Formula, Space group, System, experiment, Method, Remark, Result
Cs₃EuAs₂O₈, No. 11, -, -, r2SCAN meta-GGA, -, magnetisation 0.26 T
SnBe₂GeP₄, No. 82, -0.5% biaxial strain parallel to (001), -, r2SCAN meta-GGA, -, volume 18.6 Å³ per atom
MnAu₂(CN)₈·8H₂O, No. 2, -, -, r2SCAN+rVV10, -, bulk over shear modulus 2.51; longitudinal sound speed 3.34 km/s; transverse sound speed 1.71 km/s; mean sound speed 1.91 km/s; Debye temperature 248 K; minimum lattice thermal conductivity 0.72 W/(m K)
In₂Ir, No. 225, -, -, DFT (PBEsol), -, formation energy -0.16 eV per atom
C₂₄H₂₈O₁₁S₂, No. 5, -, -, r2SCAN+rVV10 shifted to the HSE06 gap, -, refractive index at 589 nm (at 24° from c) 1.59; refractive index at 589 nm (along b) 1.67; refractive index at 589 nm (at 26° from a) 1.76
C₆H₁₁NO₅, No. 1, +0.5% uniaxial deformation along [010], -, HSE06+BSE, -, binding energy of the lowest direct exciton 3.189 eV; refractive index at 589 nm with excitons 1.657
GaCdSbTe, No. 160, -, -, HSE06 hybrid DFT, -, volume 31.9 Å³ per atom
Sn₄Co₄CaGe₂, No. 121, -, -, r2SCAN meta-GGA, -, formation energy -0.12 eV per atom
Ti₇SiN₈, No. 225, "(111) face, outermost layer 2 N (out of 3 N), subsurface Ti₃Si", -, r2SCAN meta-GGA, -, work function 4.82 eV
In₄LaSr, No. 216, -, -, r2SCAN meta-GGA, -, states at the Fermi level 0.58 per eV per atom
ordered In₀.₂₅Al₀.₇₅P, No. 115, -, -, GW (G₀W₀@HSE06), -, computed band gap 2.53 eV
Si₂CN₄, No. 41, carbon-site gallium, -, HSE06 hybrid DFT, -, emission width at 300 K (electron capture at charge 0) 0.64 eV
La2ZrZn, P4mm, -, -, r2SCAN meta-GGA, -, resistivity times mean free path along worst axis 52.2 ×10⁻¹⁶ Ω m²
ordered Mg₁.₅Zn₃.₅Au₂, No. 12, -, -, r2SCAN meta-GGA, -, states at Fermi level with spin-orbit coupling 0.23 per eV per atom
AgCuHgGeTe4, I-4, "(001) surface, ending in HgGe over 2 Te", -, r2SCAN+rVV10, -, work function 4.78 eV
Pt₄Ho₃, No. 148, -, -, r2SCAN meta-GGA, -, elastic constant (C11) 163 GPa; elastic constant (C12) 109 GPa; elastic constant (C13) 101 GPa; elastic constant (C33) 212 GPa; elastic constant (C44) 36.2 GPa; elastic constant (C14) 1.8 GPa
UOTe (uranium oxytelluride), No. 129, -, -, r2SCAN meta-GGA, -, interband ε2 (0.5 eV) 13; interband ε2 (0.75 eV) 8.7; interband ε2 (1 eV) 7.7; interband ε2 (1.25 eV) 8.4; interband ε2 (1.5 eV) 7.5; interband ε2 (2 eV) 9.7
IrCrTi₂, No. 225, "(110) face, 6.4 Å slab", -, r2SCAN+rVV10, doubtful: it includes the strain energy of another functional's geometry, surface energy 2.54 J/m²
La₃CaO₄Se₃, No. 38, "(100) face, outermost layer CaO, subsurface Se and, on the other side, outermost layer Se, subsurface LaO", -, r2SCAN meta-GGA, -, mean surface energy 0.67 J/m²; mean tensile surface stress averaged over directions 0.6 N/m
orthorhombic BiF₃(101) with a hexagonal CaIn₂P₂(0001) overlayer, -, -, -, r2SCAN+rVV10 with HSE06 band edges, -, valence offset (film less substrate) 4.51 eV
LuSi, Cmcm, -, -, r2SCAN meta-GGA, -, "electrons per atom (filled shells, Lu 5d) 2.3; band centre from the Fermi level (filled shells, Lu 5d) -2.56 eV; electrons per atom (filled shells, Lu 4f) 14; band centre from the Fermi level (filled shells, Lu 4f) -4.74 eV; electrons per atom (filled shells, Si 3p) 2.9; band centre from the Fermi level (filled shells, Si 3p) -3.36 eV"
L12 triiron aluminide, -, -, Fe3Al (Fm-3m): density = 6.648 g/cm³ (X-ray), r2SCAN meta-GGA, -, density 6.68 g/cm³; energy above competing phases 12 meV/atom; cohesive energy 4.57 eV/atom; states at Fermi level 0.38 per eV per atom
Zr₃O₃N₂, No. 63, nitrogen-site carbon, -, r2SCAN with HSE06 band edges, further charges may be stable, zero phonon line (electron capture at charge 0) 2.70 eV; relaxation energy (electron capture at charge 0) 0.71 eV; mean phonon energy (electron capture at charge 0) 64 meV; lower bound on the Huang Rhys factor (electron capture at charge 0) 11.1; emission peak if radiative (electron capture at charge 0) 1.99 eV
Ni₄NdSi, No. 65, -, -, r2SCAN meta-GGA, -, elastic constant (C44) 55.8 GPa; elastic constant (C55) 88.0 GPa; elastic constant (C66) 52.1 GPa